Calculated properties

| Crystal | Symmetry | Theory | Sr-site bond length averaged over the 6 nearest neighbours [angstrom] |
|---|---|---|---|
| Sr2GeTe4 | P21/m | r²SCAN | 3.413 |